Calculated properties

PBEsol with the coupling to phonons run on A15 Mo3Al (space group Pm-3n) finished: linear specific heat coefficient = 4.82 mJ/(mol K²)
PBEsol with the coupling to phonons run on Li₂AgB (space group P-3m1, No. 164) finished: linear specific heat coefficient = 2.94 mJ/(mol K²)
PBEsol with the coupling to phonons run on Hf₃ZrN₄ (space group Pm-3m, No. 221) finished: linear specific heat coefficient = 9.75 mJ/(mol K²)
PBEsol with the coupling to phonons run on BaPtGe₃ (space group I4mm, No. 107) finished: linear specific heat coefficient = 4.76 mJ/(mol K²)
PBEsol with the coupling to phonons run on MgZn2-type ScTc₂ finished: linear specific heat coefficient = 21.66 mJ/(mol K²)
PBEsol with the coupling to phonons run on CuTe₂ (space group Pnnm, No. 58) finished: linear specific heat coefficient = 5.94 mJ/(mol K²)
PBEsol with the coupling to phonons run on NaAu (space group R-3m, No. 166) finished: linear specific heat coefficient = 1.69 mJ/(mol K²)
PBEsol with the coupling to phonons run on CaY₂SbPo₂ (space group P-3m1, No. 164) finished: linear specific heat coefficient = 4.61 mJ/(mol K²)